Simulation summary

| Crystal | Space group | Method | Remark | Energy given off on taking up solid Fe [eV per atom] |
|---|---|---|---|---|
| U$_{3}$Ni$_{2}$P$_{2}$ | C2/m | r²SCAN | the crystal is unstable | 0.17 |